Task: estimate the DD-RSH-CAM result for Zr on Lu's site in Lu5GaS9 (P-1) (site 2i at 0.36 0.16 0.77) (remark: further charges may be stable).
Answer: transition level above valence band (+1/0) 2.62 eV, transition level below conduction band (+1/0) 0.68 eV, transition level above valence band (0/-1) 3.24 eV and transition level below conduction band (0/-1) 0.06 eV